First-principles data

* CaIn2F8 [C2/m, No. 12], free holes: r2SCAN + SOC (remark: The holes are so heavy that they may hop rather than move in bands, which the calculation assumes) Seebeck coefficient at 600 K (doping 1e+18 per cm³) 886 μV/K, Seebeck coefficient at 600 K (doping 1e+19 per cm³) 688 μV/K, Seebeck coefficient at 600 K (doping 1e+20 per cm³) 489 μV/K, Seebeck coefficient at 600 K (doping 1e+21 per cm³) 291 μV/K
* CaAcRhZn [Amm2, No. 38]: r²SCAN interband ε2 (3 eV) 11, interband ε2 (5 eV) 4.2
* TiMnIrNi [Pmmm, No. 47]: r²SCAN (remark: not the ground state) density of states within about 0.2 eV of the Fermi level 0.462 states/eV per atom, mean Fermi velocity 3.949 10⁵ m/s, spin polarisation near the Fermi level -72.77 %, largest spin moment on one atom 3.664 μB
* MgHgS2 [R3m, No. 160]: N12 (remark: doubtful) mean electronic relative permittivity 5.990, long-wavelength refractive index (mean over directions) 2.447
* BaCa2MgAu4 [R-3m, No. 166]: r²SCAN (remark: metallic, and in good metals electrons carry most of the heat) bulk over shear modulus 4.76, longitudinal sound speed 2.40 km/s, transverse sound speed 0.97 km/s, mean sound speed 1.10 km/s, Debye temperature 111 K, minimum lattice thermal conductivity 0.28 W/(m K)
* Sr11In7 [Fm-3m], dilute Si solute: r²SCAN (remark: it replaces In) heat of solution at saturation 0.51 eV, change of volume -22.4 Å³ per solute atom
* GeSi3 [P-4m2, No. 115], ε_[100] = +1.6%, uniaxial: PET-MAD-S 1.6 (machine-learned potential) volume 20.9 Å³ per atom
* Ta2Rh2Au [P4/mbm, No. 127]: r²SCAN colour CIELAB (L*) 75, colour CIELAB (a*) 0.00, colour CIELAB (b*) -1, colour CIELAB (C*) 1
* BaIrO3 [C2/c, No. 15], substitutional Br impurity at the O site (site 5 of 5), 1 of 18 replaced: PBEsol density of states within about 0.4 eV of the Fermi level 0.544 states/eV per atom
* strontium titanate (110) on cubic cadmium selenide (110), fit 2: r2SCAN+rVV10 work of separation 0.436 J/m², shortest distance across 2.21 Å, interface dipole -0.236 eV
* Sr2MnSbSe5 [Cmc2_1, No. 36]: r2SCAN+rVV10 states at Fermi level with spin-orbit coupling 0.36 per eV per atom
* C10H22MgN4O16P4 [P-1, No. 2], under 4 GPa: HSE06+D3(BJ) calculated band gap 5.60 eV
* Bi2Mg4O9 [P-3c1, No. 165], Bi-on-Mg antisite defect, Wyckoff position 4d (1/3, 2/3, 0.02): r2SCAN with HSE06 band edges (remark: further charges may be stable) emission width at 300 K (hole capture at charge +2) 0.53 eV
* Zr2MnIr2CuAl2 [Fmm2], +2.25% biaxial strain in the (100) plane, other dimensions held: r²SCAN mean distance to the nearest neighbour 2.682 Å, shortest distance from Ir to its first shell of neighbours 2.688 Å, longest distance from Ir to its first shell of neighbours 3.260 Å
* BiNiIrO6 [P4_2nm, No. 102]: r2SCAN+U shifted to the HSE06 gap refractive index at long wavelengths 3.10, electronic permittivity 9.62, refractive index at 589 nm 3.94, birefringence at long wavelengths 0.565, birefringence at 589 nm 0.054, onset of direct absorption at 1 per μm 1.55 eV
* TiCu2Al [Fm-3m], Zn substituting for Ti, 1 in 8: r²SCAN density of states within about 0.4 eV of the Fermi level 0.385 states/eV per atom
* TiRhNiCu [Pmmm, No. 47]: MACE-MPA-0 (machine-learned potential) (remark: without LO-TO splitting) top optical phonon 255 cm⁻¹
* V6AuAl5 [Immm, No. 71]: r²SCAN net moment 0.00 μB per atom
* Ba3InSn2O9 [P-3m1, No. 164]: r²SCAN field gradient Vzz (In) -0.69 ×10²¹ V/m², field gradient's asymmetry (In) 0.00, quadrupole coupling size (In) 12.9 MHz, highest NQR line (In) 2.15 MHz, field gradient Vzz (Sn) 0.31 ×10²¹ V/m², field gradient's asymmetry (Sn) 0.00
* AlB2P2As [C2, No. 5]: HSE06 lattice constant a 10.78 Å, lattice constant b 4.937 Å, lattice constant c 7.003 Å, density 3.456 g/cm³, mean distance to the nearest neighbour 2.069 Å, β of the conventional cell 106.9 °
* In2SnBr6 [R3, No. 146]: r2SCAN+rVV10 nearest neighbours (In–Br) 2.62 Å, nearest neighbours (Sn–Br) 2.84 Å
* Hf5Fe4Zn [P4/mmm]: r²SCAN lattice constant a 3.136 Å, lattice constant c 15.98 Å, density 12.48 g/cm³, mean distance to the nearest neighbour 2.719 Å, shortest distance between two atoms 2.706 Å
* Ca2SbBr [P4/mmm, No. 123]: PBEsol elastic constant C44 15.96 GPa, Poisson's ratio (Hill average) 0.245, longitudinal speed of sound in a polycrystal 4.074 km/s, transverse speed of sound in a polycrystal 2.368 km/s, elastic Debye temperature 252.6 K
* Se [P2_12_12_1, No. 19]: r2SCAN+rVV10 shifted to the HSE06 gap refractive index at long wavelengths 2.61, electronic permittivity 6.83, refractive index at 589 nm 3.02, birefringence at long wavelengths 0.061, birefringence at 589 nm 0.119, onset of direct absorption at 1 per μm 2.35 eV [measured: Se (amorphous): refractive index = 2.4 (constant over 2-10 um wavelength); Se (trigonal, P3121): size of the birefringence = 1.04; Se (α-monoclinic, P21/c): electronic permittivity = 6.1]